DFT results

At the r²SCAN level, Sc4NiZnGa2 in R-3m shows a number of 4s electrons per gallium atom in filled states of 1.3, a centroid of the occupied Ga 4s PDOS (EF = 0) of -6.75 eV, a number of 4p electrons per gallium atom in filled states of 2.9 and a centroid of the occupied Ga 4p PDOS (EF = 0) of -2.36 eV.

According to r2SCAN+rVV10, C8H18O12U in P-1 has a number of 6d electrons per uranium atom in filled states of 1.7, a centroid of the occupied U 6d PDOS (E_VBM = 0) of -3.13 eV, a number of 5f electrons per uranium atom in filled states of 2.6, a centroid of the occupied U 5f PDOS (E_VBM = 0) of -1.46 eV, a number of 1s electrons per hydrogen atom in filled states of 0.5 and a centroid of the occupied H 1s PDOS (E_VBM = 0) of -4.37 eV.

At the r²SCAN level, Ta3AlN in Cmcm shows a number of 5d electrons per tantalum atom in filled states of 3.9, a centroid of the occupied Ta 5d PDOS (EF = 0) of -3.04 eV, a number of 3p electrons per aluminum atom in filled states of 2.3, a centroid of the occupied Al 3p PDOS (EF = 0) of -3.48 eV, a number of 2p electrons per nitrogen atom in filled states of 4.0 and a centroid of the occupied N 2p PDOS (EF = 0) of -6.74 eV.

At the r2SCAN+rVV10 level, ScTi4Te8 in R-3m shows a number of 3d electrons per scandium atom in filled states of 1.8, a centroid of the occupied Sc 3d PDOS (EF = 0) of -3.14 eV, a number of 3d electrons per titanium atom in filled states of 2.8, a centroid of the occupied Ti 3d PDOS (EF = 0) of -2.23 eV, a number of 5s electrons per tellurium atom in filled states of 1.8 and a centroid of the occupied Te 5s PDOS (EF = 0) of -11.50 eV.

According to r²SCAN, YZn2Ge2 in Cmcm has a number of 4p electrons per germanium atom in filled states of 3.0 and a centroid of the occupied Ge 4p PDOS (EF = 0) of -2.66 eV.

According to r2SCAN+rVV10, Tl3BiSc2Te6 in C2/m has a number of 6s electrons per thallium atom in filled states of 1.9, a centroid of the occupied Tl 6s PDOS (E_VBM = 0) of -5.70 eV, a number of 6p electrons per thallium atom in filled states of 1.1, a number of 6s electrons per bismuth atom in filled states of 2.0, a centroid of the occupied Bi 6s PDOS (E_VBM = 0) of -11.62 eV and a number of 6p electrons per bismuth atom in filled states of 2.5.

According to r2SCAN+rVV10, Sm(NO3)3·6H2O in P-1 has a number of 2p electrons per oxygen atom in filled states of 4.7 and a centroid of the occupied O 2p PDOS (E_VBM = 0) of -3.19 eV.

According to r2SCAN+rVV10, C13H14BrNO4 in C2 has a number of 2p electrons per nitrogen atom in filled states of 1.9, a centroid of the occupied N 2p PDOS (E_VBM = 0) of -8.04 eV, a number of 4p electrons per bromine atom in filled states of 5.0 and a centroid of the occupied Br 4p PDOS (E_VBM = 0) of -1.87 eV.

According to r²SCAN, dimolybdenum nitride (Mo2N) in R-3m has a number of 4d electrons per molybdenum atom in filled states of 4.8, a centroid of the occupied Mo 4d PDOS (EF = 0) of -3.05 eV, a number of 2p electrons per nitrogen atom in filled states of 4.0 and a centroid of the occupied N 2p PDOS (EF = 0) of -6.36 eV.

According to r²SCAN, La3Pd4Ge2 in C2/m has a number of 5d electrons per lanthanum atom in filled states of 1.9, a centroid of the occupied La 5d PDOS (EF = 0) of -2.29 eV, a number of 4f electrons per lanthanum atom in filled states of 0.2, a centroid of the occupied La 4f PDOS (EF = 0) of -1.77 eV, a number of 4d electrons per palladium atom in filled states of 9.3 and a centroid of the occupied Pd 4d PDOS (EF = 0) of -3.13 eV.

At the r2SCAN+rVV10 level, Rb2CeYS4 in P2/m shows a number of 3p electrons per sulfur atom in filled states of 4.9 and a centroid of the occupied S 3p PDOS (E_VBM = 0) of -3.21 eV.

According to r²SCAN, YZrCo4 in F-43m has a number of 4d electrons per yttrium atom in filled states of 2.5, a centroid of the occupied Y 4d PDOS (EF = 0) of -2.61 eV, a number of 4d electrons per zirconium atom in filled states of 3.1, a centroid of the occupied Zr 4d PDOS (EF = 0) of -2.46 eV, a number of 3d electrons per cobalt atom in filled states of 7.8 and a centroid of the occupied Co 3d PDOS (EF = 0) of -2.27 eV.

At the r²SCAN level, MgZnSi in F-43m shows a number of 3d electrons per zinc atom in filled states of 10, a centroid of the occupied Zn 3d PDOS (EF = 0) of -7.86 eV, a number of 3p electrons per silicon atom in filled states of 4.4 and a centroid of the occupied Si 3p PDOS (EF = 0) of -3.09 eV.

According to r²SCAN, Pd4GeP in Pnma has a number of 3p electrons per phosphorus atom in filled states of 3.5 and a centroid of the occupied P 3p PDOS (EF = 0) of -5.52 eV.

According to r2SCAN+rVV10, Cs2ReBrCl5 in I4mm has a number of 5p electrons per cesium atom in filled states of 6.0, a centroid of the occupied Cs 5p PDOS (E_VBM = 0) of -6.96 eV, a number of 5d electrons per rhenium atom in filled states of 5.0, a centroid of the occupied Re 5d PDOS (E_VBM = 0) of -2.92 eV, a number of 4p electrons per bromine atom in filled states of 5.4 and a centroid of the occupied Br 4p PDOS (E_VBM = 0) of -2.06 eV.

At the r2SCAN+rVV10 level, SrBiSb in P21/m shows a number of 6s electrons per bismuth atom in filled states of 1.9, a centroid of the occupied Bi 6s PDOS (EF = 0) of -10.88 eV, a number of 6p electrons per bismuth atom in filled states of 3.6, a centroid of the occupied Bi 6p PDOS (EF = 0) of -2.42 eV, a number of 5s electrons per antimony atom in filled states of 1.8 and a centroid of the occupied Sb 5s PDOS (EF = 0) of -9.55 eV.

According to r2SCAN+rVV10, Na2YPaTe4 in P2/m has a number of 5p electrons per tellurium atom in filled states of 4.7 and a centroid of the occupied Te 5p PDOS (EF = 0) of -3.35 eV.

According to r2SCAN+rVV10, HgCdTe2 in P3m1 has a number of 5d electrons per mercury atom in filled states of 10, a centroid of the occupied Hg 5d PDOS (E_VBM = 0) of -6.87 eV, a number of 4d electrons per cadmium atom in filled states of 10, a centroid of the occupied Cd 4d PDOS (E_VBM = 0) of -8.58 eV, a number of 5s electrons per tellurium atom in filled states of 1.9 and a centroid of the occupied Te 5s PDOS (E_VBM = 0) of -11.14 eV.

At the r²SCAN level, Ni8Ga2Si in C2/m shows a number of 3p electrons per silicon atom in filled states of 3.1 and a centroid of the occupied Si 3p PDOS (EF = 0) of -4.94 eV.

According to r²SCAN, Ti3Ni4P4 in Immm has a number of 3d electrons per titanium atom in filled states of 3.0, a centroid of the occupied Ti 3d PDOS (EF = 0) of -2.55 eV, a number of 3d electrons per nickel atom in filled states of 8.9, a centroid of the occupied Ni 3d PDOS (EF = 0) of -2.78 eV, a number of 3p electrons per phosphorus atom in filled states of 3.9 and a centroid of the occupied P 3p PDOS (EF = 0) of -5.29 eV.

At the r2SCAN+rVV10 level, NaPbIn2I6 in R3 shows a number of 6s electrons per lead atom in filled states of 2.0, a centroid of the occupied Pb 6s PDOS (EF = 0) of -8.25 eV, a number of 6p electrons per lead atom in filled states of 1.6, a number of 5s electrons per indium atom in filled states of 1.7, a centroid of the occupied In 5s PDOS (EF = 0) of -3.71 eV and a number of 5p electrons per indium atom in filled states of 1.3.

At the r²SCAN level, Hf4AlGeC2 in P-6m2 shows a number of 5d electrons per hafnium atom in filled states of 2.9, a number of 3p electrons per aluminum atom in filled states of 2.2, a centroid of the occupied Al 3p PDOS (EF = 0) of -2.30 eV, a number of 4s electrons per germanium atom in filled states of 1.4, a centroid of the occupied Ge 4s PDOS (EF = 0) of -8.79 eV and a number of 4p electrons per germanium atom in filled states of 2.8.

According to r2SCAN+rVV10, AuTlSb in Pna21 has a number of 5s electrons per antimony atom in filled states of 1.7, a centroid of the occupied Sb 5s PDOS (EF = 0) of -9.45 eV, a number of 5p electrons per antimony atom in filled states of 3.4 and a centroid of the occupied Sb 5p PDOS (EF = 0) of -3.29 eV.

According to r²SCAN, LaZn2Sn2 in I4/mmm has a number of 5d electrons per lanthanum atom in filled states of 2.3, a centroid of the occupied La 5d PDOS (EF = 0) of -2.38 eV, a number of 4f electrons per lanthanum atom in filled states of 0.2, a centroid of the occupied La 4f PDOS (EF = 0) of -1.20 eV, a number of 3d electrons per zinc atom in filled states of 10 and a centroid of the occupied Zn 3d PDOS (EF = 0) of -7.96 eV.

At the r²SCAN level, Li2UZrO6 in R3 shows a number of 6d electrons per uranium atom in filled states of 1.7, a centroid of the occupied U 6d PDOS (E_VBM = 0) of -3.20 eV, a number of 5f electrons per uranium atom in filled states of 2.4, a centroid of the occupied U 5f PDOS (E_VBM = 0) of -1.79 eV, a number of 4d electrons per zirconium atom in filled states of 1.7 and a centroid of the occupied Zr 4d PDOS (E_VBM = 0) of -2.91 eV.

According to r²SCAN, CsH3P2O6 in P-1 has a number of 5p electrons per cesium atom in filled states of 6.0, a centroid of the occupied Cs 5p PDOS (E_VBM = 0) of -5.86 eV, a number of 1s electrons per hydrogen atom in filled states of 0.4, a centroid of the occupied H 1s PDOS (E_VBM = 0) of -7.80 eV, a number of 3p electrons per phosphorus atom in filled states of 1.5 and a centroid of the occupied P 3p PDOS (E_VBM = 0) of -5.34 eV.

According to r2SCAN+rVV10, Rb3CeSc2Te6 in C2/m has a number of 4p electrons per rubidium atom in filled states of 6.0, a centroid of the occupied Rb 4p PDOS (E_VBM = 0) of -11.94 eV, a number of 5d electrons per cerium atom in filled states of 1.8, a number of 4f electrons per cerium atom in filled states of 1.2, a centroid of the occupied Ce 4f PDOS (E_VBM = 0) of -0.14 eV and a number of 3d electrons per scandium atom in filled states of 1.6.

At the r²SCAN level, Sr3CaPt2 in C2/m shows a number of 5d electrons per platinum atom in filled states of 9.6 and a centroid of the occupied Pt 5d PDOS (EF = 0) of -2.79 eV.

According to r²SCAN, V7Mo in R-3m has a number of 3d electrons per vanadium atom in filled states of 4.0, a centroid of the occupied V 3d PDOS (EF = 0) of -1.40 eV, a number of 4d electrons per molybdenum atom in filled states of 5.5 and a centroid of the occupied Mo 4d PDOS (EF = 0) of -2.28 eV.

According to r²SCAN, BaRhIn in C2/m has a number of 5p electrons per barium atom in filled states of 5.9, a centroid of the occupied Ba 5p PDOS (EF = 0) of -13.68 eV, a number of 4d electrons per rhodium atom in filled states of 8.6, a centroid of the occupied Rh 4d PDOS (EF = 0) of -1.87 eV, a number of 5s electrons per indium atom in filled states of 1.4 and a centroid of the occupied In 5s PDOS (EF = 0) of -5.47 eV.

According to r2SCAN+rVV10, CsKSe in Pnma has a number of 5p electrons per cesium atom in filled states of 5.9, a centroid of the occupied Cs 5p PDOS (E_VBM = 0) of -8.36 eV, a number of 3p electrons per potassium atom in filled states of 6.0, a centroid of the occupied K 3p PDOS (E_VBM = 0) of -13.40 eV, a number of 4p electrons per selenium atom in filled states of 5.4 and a centroid of the occupied Se 4p PDOS (E_VBM = 0) of -0.33 eV.

At the r²SCAN level, Y2AgO4 in I4/mmm shows a number of 4d electrons per yttrium atom in filled states of 1.2, a centroid of the occupied Y 4d PDOS (EF = 0) of -3.88 eV, a number of 4d electrons per silver atom in filled states of 9.3, a centroid of the occupied Ag 4d PDOS (EF = 0) of -4.75 eV, a number of 2p electrons per oxygen atom in filled states of 5.0 and a centroid of the occupied O 2p PDOS (EF = 0) of -3.46 eV.